DFT results

HSE06 gives Cs₃ZnF₅ (I4/mcm) a computed least direct gap of 6.49 eV and a computed band gap with spin-orbit coupling of 6.49 eV.
HSE06 predicts that MnF₆ (P1̄) has a computed least direct gap of 2.15 eV.
HSE06 predicts that C6H10Ba2O12S2 (P21/m) has a computed least direct gap of 4.81 eV and a computed band gap with spin-orbit coupling of 4.77 eV.
r²SCAN+rVV10 predicts that C₁₂H₁₂CoN₁₀O₂ (P2₁/c) has a computed least direct gap of 1.85 eV.
HSE06 predicts that Tl₃ScS₃ (P2₁/m) has a computed least direct gap of 2.05 eV, a computed band gap with spin-orbit coupling of 1.07 eV and a computed least direct gap with spin-orbit coupling of 1.86 eV.
HSE06 predicts that Sr2CuP2 (C2/m) has a computed least direct gap of 0.53 eV, a computed band gap with spin-orbit coupling of 0.38 eV and a computed least direct gap with spin-orbit coupling of 0.53 eV.
HSE06 predicts that FeMo6Se8 (P1) has a computed least direct gap of 0.50 eV.
HSE06 gives KTl₃U₂Te₆ (C2/m) a computed least direct gap of 1.16 eV.
HSE06 predicts that Na2PdRh2Se6 (C2/m) has a computed least direct gap of 1.33 eV and a computed band gap with spin-orbit coupling of 1.06 eV.
r²SCAN+rVV10 gives C₁₆H₁₂CdN₁₀S₂ (P1̄) a computed least direct gap of 3.31 eV.
HSE06 predicts that Nb4O5 (P42/nmc) has a computed least direct gap of 0.90 eV.
HSE06 gives TlPt₂Se₃ (P3̄m1) a computed least direct gap of 1.12 eV.